Calculated properties

formula & symmetry & method & reflectance at 450 nm [%] & reflectance at 550 nm [%] & reflectance at 633 nm [%] & reflectance at 650 nm [%] \\
\hline
Sr2Mg4AgAu3 & P-4m2 & r²SCAN & 76 & 76 & 77 & 77 \\
orthorhombic Cs$_2$AgI & Cmcm & r2SCAN+rVV10 & 17 & 24 & 29 & 29 \\
LaTa4Ge2 & Cmmm & r²SCAN & 47 & 49 & 51 & 52 \\
tetragonal La$_5$Au & P4/mmm & r²SCAN & 67 & 62 & 63 & 64 \\
orthorhombic YIn$_4$ & Imma & r²SCAN & 73 & 73 & 73 & 73 \\
monoclinic Ba$_3$Au$_2$Sn$_2$ & C2/m & r²SCAN & 38 & 43 & 43 & 43 \\
orthorhombic W$_2$RuIr$_5$ & Amm2 & r²SCAN & 60 & 59 & 57 & 57 \\
SrRhSi3 & I4mm & r²SCAN & 46 & 53 & 65 & 66 \\
HfZrMoRh & P4mm & r²SCAN & 50 & 53 & 57 & 58 \\
orthorhombic ErOsB$_4$ & Pbam & r²SCAN & 41 & 39 & 38 & 38 \\
monoclinic La$_3$Ni$_7$Ga$_4$ & C2/m & r²SCAN & 53 & 56 & 57 & 58 \\
cubic Sr$_4$Ta$_3$VO$_{12}$ & Im-3m & r2SCAN+U & 4 & 10 & 36 & 51 \\